First-principles data

L12 ScIn3 (Pm-3m) was studied in MACE-MPA-0 (machine-learned potential), where its unit cell volume equals 93.33 Å³ and its number of formula units Z equals 1.

TiIrRhSn (I-4m2) was studied in SevenNet-0 (machine-learned potential), where its unit cell volume (8 atoms) equals 128.2 Å³.

AuCu2PSe4 (I-42m) was studied in r2SCAN meta-GGA, where its unit cell volume (16 atoms) equals 345.6 Å³.

Within r²SCAN+rVV10, AgInSnSe4 (I-4) is found to have a unit cell volume of 397.5 Å³ and a number of formula units Z of 2.

MgFeGa (Pmma) was studied in r2SCAN meta-GGA, where its unit cell volume equals 372.2 Å³ and its number of atoms in the cell equals 24.

Within r2SCAN meta-GGA, Sc3FeO (Pm-3m) is found to have a unit cell volume (Z = 1) of 82.40 Å³.

NaAlH4 (sodium alanate) (I41/a) was studied in HSE06 hybrid DFT, where its unit cell volume (Z = 4) equals 274.1 Å³ and its volume per atom equals 11.42 Å³.

Within r2SCAN meta-GGA, Li2CdSnS4 (I-42m) is found to have a unit cell volume of 362.5 Å³, a number of atoms in the cell of 16 and a volume per atom of 22.66 Å³.

Within DFT (PBE), K8Ag2Au2BiSb3 (Cm) is found to have a unit cell volume (Z = 2) of 1134 Å³ and a volume per atom of 35.44 Å³.

Within SevenNet-0 (machine-learned potential), Be2FeRuSi2 (Amm2) is found to have a unit cell volume of 129.4 Å³ and a number of atoms in the cell of 12.

GaVO4 (C2/m) was studied in AM05, where its unit cell volume equals 273.7 Å³ and its number of formula units Z equals 4.

Within rVV10, SbAs3S2Se4 (Cm) is found to have a unit cell volume of 487.5 Å³ and a number of formula units Z of 2.

Within HSE06 hybrid DFT, Cu3Mg2SbO6 (R-3c) is found to have a unit cell volume (hexagonal axes) of 859.7 Å³, a number of formula units Z of 6 and a volume per atom of 11.94 Å³.

LiCuTe (F-43m) was studied in r²SCANh, where its unit cell volume (Z = 4) equals 226.3 Å³ and its volume per atom equals 18.86 Å³.

ScPt3Ge2 (C2/m) was studied in r2SCAN meta-GGA, where its unit cell volume equals 612.0 Å³ and its number of formula units Z equals 6.

Within DFT-LDA, rock-salt LaS (Fm-3m) is found to have a unit cell volume of 193.9 Å³ and a number of formula units Z of 4.